First-principles data

Compound & Space group & System & Theory & Remark & Result \\
\hline
TlPbCeCl6 & P-31c & - & r²SCAN+U shifted to the HSE06 gap & - & index of refraction at 589 nm for light polarized perpendicular to the c-axis 1.73; refractive index n$_c$ at 589 nm 1.69 \\
magnesium rhodium titanium oxide (MgRh$_2$TiO$_6$) & No. 146 & - & r²SCAN+U & - & shear modulus μ 93 GPa; Young's modulus E 245 GPa \\
Cd3AsClI2 & Pm & - & PBEsol & - & polycrystalline shear wave velocity 1.185 km s⁻¹; Debye temperature derived from elastic moduli 122.0 K \\
trigonal Cs$_2$PtC$_2$(11-20) on orthorhombic FeP$_2$(010) & - & - & r²SCAN+rVV10 with HSE06 band edges & - & valence band lineup (film measured from the substrate) 0.856 eV; conduction band lineup (film measured from the substrate) 0.756 eV \\
Y$_5$In$_3$ intermetallic & No. 140 & - & r²SCAN & - & DOS(E$_F$) 0.53 per eV per atom \\
In(NH$_3$)(NH$_2$)F$_2$ & No. 14 & p-type carriers & HSE06 + SOC & - & maximum PF/τ at 300 K 11 ×10¹⁰ W/(m K² s); maximum PF/τ at 600 K 16 ×10¹⁰ W/(m K² s); maximum PF/τ at 900 K 16 ×10¹⁰ W/(m K² s) \\
MgInMoO4 & Imma & O 1s core level, reference: IrO2, in space group 136 & r²SCAN & - & core-level binding energy referenced to the VBM 530.39 eV; binding energy shift ΔE$_B$ 0.39 eV; initial-state contribution to the core-level shift -1.05 eV; final-state contribution to the CLS 1.44 eV \\
beta-AgI & P63mc & - & a fit to the RPA's screening (on r²SCAN's bands) & - & range-separation parameter 1.19 Å⁻¹ \\
Zn$_{0.48}$Ge$_{0.3}$Ga$_{0.12}$W$_{0.1}$O$_{1.56}$ glass & - & - & r²SCAN+rVV10 & a learned potential made the glass & phonon heat capacity C$_v$(100 K) in the harmonic approximation 0.211 J/(g K); phonon heat capacity C$_v$(150 K) in the harmonic approximation 0.300 J/(g K); phonon heat capacity C$_v$(200 K) in the harmonic approximation 0.367 J/(g K); phonon heat capacity C$_v$(250 K) in the harmonic approximation 0.417 J/(g K); phonon heat capacity C$_v$(300 K) in the harmonic approximation 0.456 J/(g K); phonon heat capacity C$_v$(400 K) in the harmonic approximation 0.508 J/(g K) \\
Pt$_4$NiCuAl$_9$ intermetallic & No. 1 & neutral Al-site vacancy (V$_{\mathrm{Al}}$) (site 5 of 9), supercell of 45 atoms & PBEsol & - & density of states within about 0.4 eV of the Fermi energy 0.476 states/eV per atom \\
indium gold antimonide (InAu$_2$Sb) & No. 123 & +1% axial strain along [100] at fixed cross-section & r²SCAN & - & density of states within about 0.2 eV of the Fermi energy 0.377 states/eV per atom; average Fermi velocity 11.02 10⁵ m/s; strain-induced change in total energy 0.879 meV atom⁻¹; uniaxial stress (tension positive) 1.138 GPa \\
rubidium selenide (Rb$_2$Se$_3$) & No. 36 & - & r²SCAN + SOC & The undoped crystal's own electrons and holes change the coefficient by 10 μV/K or more up to 10¹⁹ per cm³ at 900 K, and the second set's often at heavier doping and lower temperature too. Those values, of which some even have their sign reversed, hang on the gap, and on giving electrons and holes the same relaxation time. r2SCAN usually makes a gap too narrow. HSE06 gives these bands a gap of 1.55 eV & a-axis electrical conductivity per relaxation time σ/τ of the undoped material at 600 K 0.0019 ×10¹⁸ per Ω m s; a-axis electrical conductivity per relaxation time σ/τ of the undoped material at 900 K 0.075 ×10¹⁸ per Ω m s; undoped electrical conductivity over relaxation time along the b axis at 600 K 0.00012 ×10¹⁸ per Ω m s; undoped electrical conductivity over relaxation time along the b axis at 900 K 0.0039 ×10¹⁸ per Ω m s; c-axis electrical conductivity per relaxation time σ/τ of the undoped material at 600 K 0.0011 ×10¹⁸ per Ω m s; c-axis electrical conductivity per relaxation time σ/τ of the undoped material at 900 K 0.043 ×10¹⁸ per Ω m s \\